* BeGeHgSe4 (I-4, no. 82): r2SCAN+rVV10 total magnetic moment 0.00 μB/formula unit
* manganese phosphorus trisulfide (C2/m, no. 12): MS2 total magnetic moment 0.00 μB/formula unit
* CdIn2GeSb4 (I-42m): r2SCAN+rVV10 total magnetic moment 0.00 μB/formula unit
* AlOSb6Zr10 (P-31m, no. 162): r2SCAN total magnetic moment 0.00 μB/formula unit
* HgSb2 (P-3m1): r2SCAN+rVV10 total magnetic moment 0.00 μB/formula unit
* C2Hf3N3Ti3 (P1, no. 1): r2SCAN total magnetic moment 0.00 μB/formula unit
* diiron silicide (P-62m, no. 189): PBEsol total magnetic moment 3.87 μB/formula unit
* Heusler Cu2InLa: r2SCAN total magnetic moment 0.00 μB/formula unit
* GeB2Se5 (P42/mcm): r2SCAN+rVV10 total magnetic moment 0.00 μB/formula unit
* Cs2GeSe3 (C2/m, no. 12): r2SCAN+rVV10 total magnetic moment 0.00 μB/formula unit
* Ga3InN4 (Cm, no. 8): r2SCAN+rVV10 total magnetic moment 0.00 μB/formula unit
* BrCs2I5Pd (Fmm2, no. 42): r2SCAN+rVV10 total magnetic moment 0.00 μB/formula unit
* La3Bi3Te2 (I4/mmm): r2SCAN total magnetic moment 0.00 μB/formula unit
* As2Rb2Si (Ibam, no. 72): r2SCAN total magnetic moment 0.00 μB/formula unit
* Sc3CoZn2 (P4/mmm): r2SCAN total magnetic moment 0.44 μB/formula unit
* Cl6GeMn2 (P-31m, no. 162): PBEsol+SOC (remark: another spin order may be lower) total magnetic moment 10.00 μB/formula unit
* Al4C13Hf6S7Zr10 (P3m1, no. 156): r2SCAN total magnetic moment 0.00 μB/formula unit
* BeN2Th (I-42d, no. 122): r2SCAN total magnetic moment 0.00 μB/formula unit
* AgNiO6Pt2 (Immm, no. 71): r2SCAN+U total magnetic moment 1.0 μB/formula unit
* B4CoMn3 (Pm, no. 6): r2SCAN total magnetic moment 6.71 μB/formula unit
* sodium beryllium phosphate (I-4, no. 82): HSE06 total magnetic moment 0.00 μB/formula unit
* Ba5CaP3 (P31m): r2SCAN total magnetic moment 0.00 μB/formula unit
* H4I2NNa (P-42m, no. 111): r2SCAN+rVV10 total magnetic moment 0.00 μB/formula unit
* As3Ca3Ga (Pnma, no. 62): r2SCAN total magnetic moment 0.00 μB/formula unit
* O8V3W (Pmmm, no. 47): PBEsol (remark: another spin order may be lower) total magnetic moment 4.12 μB/formula unit
* CoCu (R-3m, no. 166): LDA (remark: other calculations of this phase find no net moment) total magnetic moment 1.55 μB/formula unit
* Ru3Si2Y (P6/mmm, no. 191): PBEsol total magnetic moment 0.00 μB/formula unit
* LiBC (P63/mmc): r2SCAN+rVV10 total magnetic moment 0.00 μB/formula unit
* YScGe3S (Cmcm): r2SCAN total magnetic moment 0.00 μB/formula unit
* CsIr2P2 (I4/mmm, no. 139): r2SCAN total magnetic moment 0.00 μB/formula unit
* SrAu4Cd2 (I4/mmm): r2SCAN total magnetic moment 0.00 μB/formula unit
* GdZrO4 (P1): r2SCAN (remark: the magnetic order is undecided) total magnetic moment 1.33 μB/formula unit